DFT-r2SCAN run on MoP (P-6m2) finished: formation enthalpy = -0.71 eV per atom
r²SCAN0 run on alpha-MoSi2 (I4/mmm) finished: formation enthalpy = -0.58 eV per atom [expt.: formation enthalpy -31.48 kcal/mol (298 K)]
DFT-r2SCAN run on Au7Cu3Pd (P3m1) finished: formation enthalpy = 0.01 eV per atom
BEEF-vdW run on W7Ta (P4/mmm) finished: formation enthalpy = -0.05 eV per atom
DFT (LDA) run on CaY2Cu (P4/mmm) (remark: doubtful: it includes the strain energy of another functional's geometry) finished: formation enthalpy = -0.01 eV per atom
DFT-PBEsol run on Pd3Pt4Fe (I4/mmm) (remark: doubtful) finished: formation enthalpy = -0.11 eV per atom
DFT-PBEsol run on Al2Ga3P2N3 (R3m) finished: formation enthalpy = -0.44 eV per atom
DFT (LDA) run on ordered Cd0.2Zn0.8Te (R-3m) (remark: doubtful: it includes the strain energy of another functional's geometry) finished: formation enthalpy = -0.10 eV per atom
DFT-r2SCAN run on Bi2In2AuAg (F222) finished: formation enthalpy = 0.02 eV per atom
r²SCAN+rVV10 run on Hg3S2I2 (Imma) finished: formation enthalpy = -0.29 eV per atom
r²SCAN+rVV10 run on LaBaH2OF (P4/nmm) finished: formation enthalpy = -2.40 eV per atom
DFT-r2SCAN run on ordered CdS0.4Se0.2Te0.4 (I-4m2) finished: formation enthalpy = -0.68 eV per atom
r²SCAN+D3(BJ) run on Zn2HgSe2Te (Cm) finished: formation enthalpy = -0.50 eV per atom
PET-MAD-S 1.6 (machine-learned potential) run on In3AlAs2Sb2 (Pmm2) finished: formation enthalpy = -0.31 eV per atom
DFT-r2SCAN run on BiGaBa4 (C2/c) finished: formation enthalpy = -0.64 eV per atom
SCAN+rVV10 run on quartz (SiO2) (P3221) finished: formation enthalpy = -3.11 eV per atom [expt.: formation enthalpy -911 kJ/mol (α quartz, 298.15 K)]
DFT-r2SCAN run on Ca4Al6WO16 (I-43m) finished: formation enthalpy = -3.17 eV per atom
DFT-r2SCAN run on Pb5SnS2Se4 (C2/m) finished: formation enthalpy = -0.62 eV per atom
r²SCAN+U run on NiZnF4 (C2/c) finished: formation enthalpy = -2.40 eV per atom
DFT-r2SCAN run on Ti6O (P-31m) finished: formation enthalpy = -0.89 eV per atom
vdW-DF3-opt2 run on Zr2Au2C (R-3m) finished: formation enthalpy = -0.65 eV per atom
DFT-r2SCAN run on Ba3Ga2Si3 (Cmcm) finished: formation enthalpy = -0.45 eV per atom
r²SCAN-L run on AgTeF6 (Fm-3m) finished: formation enthalpy = -1.78 eV per atom
r²SCAN+D3 run on olivine-type Al2BeO4 finished: formation enthalpy = -3.27 eV per atom [expt.: formation enthalpy -2300.8 kJ/mol (chrysoberyl, 298 K)]